Zn2SSe (P3m1) | DFT (PBEsol) | conventional cell volume 82.83 Å³ | number of formula units Z 1 | volume per atom 20.71 Å³
AlGaSe<sub>4</sub>Zn (I-4) | DFT-LDA | conventional cell volume 320.9 Å³ | number of atoms in the cell 14
In3NSb2 (P3m1) | DFT (PBEsol) | conventional cell volume 165.2 Å³ | number of atoms in the cell 6
rutile-type osmium(IV) oxide | r²SCAN+D4 | conventional cell volume (Z = 2) 63.42 Å³
AmCr<sub>2</sub>NaO<sub>8</sub> (I-4m2) | r2SCAN meta-GGA | conventional cell volume (24 atoms) 330.2 Å³ | volume per atom 13.76 Å³
TiPO3F3 (P21/c) | r²SCAN+rVV10 | conventional cell volume 423.7 Å³ | number of formula units Z 4
BaIn<sub>8</sub> (I4/mmm) | r2SCAN meta-GGA | conventional cell volume (18 atoms) 515.3 Å³
Cd<sub>3</sub>Mg<sub>2</sub>S<sub>4</sub>Te (I-4m2) | r²SCAN+rVV10 | conventional cell volume 512.6 Å³ | number of atoms in the cell 20
MoAs (P63/mmc) | DFT (PBEsol) | conventional cell volume 63.35 Å³ | number of formula units Z 2
anatase-type zirconium(IV) oxide (I4<sub>1</sub>/amd) | LDA+U | conventional cell volume (12 atoms) 167.6 Å³
Cl<sub>4</sub>GdLa<sub>3</sub>O<sub>4</sub> (Pmm2) | r2SCAN meta-GGA | conventional cell volume 229.3 Å³ | number of formula units Z 1
Cu<sub>10</sub>Fe<sub>2</sub>NO<sub>25</sub>Sc<sub>11</sub>Zr (Pm) | r²SCAN+U | conventional cell volume 628.5 Å³ | number of atoms in the cell 50 | volume per atom 12.57 Å³